First-principles data

When BaMgAl3 in I-4m2 is calculated with DFT-LDA, the conventional cell volume (10 atoms) is 237.0 Å³.
When orthorhombic SiGeO₄ in Cmmm is calculated with SevenNet-0 (machine-learned potential), the conventional cell volume is 106.4 Å³ and the number of formula units Z is 2.
We ran DFT (PBEsol) on AlZr₂C MAX phase in P6₃/mmc and found that its conventional cell volume is 136.0 Å³, its number of formula units Z is 2 and its volume per atom is 17.00 Å³.
We ran PET-OMat-S (machine-learned potential) on trigonal Hg₂Pt₃PdTe₆ in P-3m1 and found that its conventional cell volume is 306.1 Å³, its number of formula units Z is 1 and its volume per atom is 25.51 Å³.
When tetragonal MoZr₄Ge₃ in I4/mcm is calculated with HSE06 hybrid DFT, the conventional cell volume (32 atoms) is 585.4 Å³.
When rhombohedral Zn₂GeO₄ is calculated with rigid-ion Morse (force field), the conventional cell volume (hexagonal axes, Z = 18) is 1665 Å³.
When orthorhombic CuMn₃Ni₄ in Fmm2 is calculated with r2SCAN meta-GGA, the conventional cell volume is 384.9 Å³ and the number of atoms in the cell is 32.
We ran DFT (PBEsol) on alpha-TeO₂ and found that its conventional cell volume is 173.0 Å³, its number of formula units Z is 4 and its volume per atom is 14.42 Å³.
When tetragonal Pd₂IrCr in P4/mmm is calculated with r2SCAN meta-GGA, the conventional cell volume (Z = 1) is 57.56 Å³ and the volume per atom is 14.39 Å³.
When rhombohedral CoCaO₂ in R-3m is calculated with r2SCAN meta-GGA, the conventional cell volume (hexagonal axes) is 136.2 Å³ and the number of atoms in the cell is 12.
We ran r2SCAN+rVV10 on orthorhombic Pt₂HfMgSb₂ in Pmn2₁ and found that its conventional cell volume is 239.0 Å³, its number of formula units Z is 2 and its volume per atom is 19.92 Å³.
We ran MEAM (force field) on cubic Ni₇Co in Fm-3m and found that its conventional cell volume (Z = 4) is 350.5 Å³.
When rhombohedral IrBO₃ in R-3c is calculated with r2SCAN meta-GGA, the conventional cell volume (hexagonal axes, Z = 6) is 276.3 Å³.
We ran PET-OMat-S (machine-learned potential) on trigonal Cd₆SSe₂Te₃ in P3m1 and found that its conventional cell volume is 388.5 Å³, its number of formula units Z is 1 and its volume per atom is 32.38 Å³.
We ran DFT-LDA on orthorhombic CuNi in Cmmm and found that its conventional cell volume is 41.97 Å³, its number of atoms in the cell is 4 and its volume per atom is 10.49 Å³.
We ran MACE-MPA-0 (machine-learned potential) on Al4GaAs3Sb2 in R3m and found that its conventional cell volume (hexagonal axes) is 775.2 Å³, its number of atoms in the cell is 30 and its volume per atom is 25.84 Å³.
When Ge7Si in P-4m2 is calculated with LAK, the conventional cell volume is 189.5 Å³, the number of formula units Z is 1 and the volume per atom is 23.69 Å³.
When trigonal Sn₂Hf₃S₅Se₅ in P3m1 is calculated with rVV10, the conventional cell volume is 370.8 Å³ and the number of atoms in the cell is 15.
When monoclinic LuAcNa₂Se₄ in P2/m is calculated with HSE06 hybrid DFT, the conventional cell volume (8 atoms) is 222.6 Å³.
When orthorhombic CoFe₂ in Cmmm is calculated with r2SCAN meta-GGA, the conventional cell volume is 137.4 Å³ and the number of formula units Z is 4.
We ran PBE+U on tetragonal Ga₄Sm₅Eu₄ in I4/m and found that its conventional cell volume is 784.2 Å³ and its number of atoms in the cell is 26.
When cubic FeYSr₂O₆ in Fm-3m is calculated with MACE-MPA-0+D3(BJ) (machine-learned potential), the conventional cell volume is 533.6 Å³, the number of formula units Z is 4 and the volume per atom is 13.34 Å³.
When EuPdZnAl2 in Fmm2 is calculated with HSE06 hybrid DFT, the conventional cell volume is 405.8 Å³ and the number of atoms in the cell is 20.
We ran PET-OMat-S (machine-learned potential) on Ca2NiRh in Immm and found that its conventional cell volume (8 atoms) is 160.1 Å³ and its volume per atom is 20.01 Å³.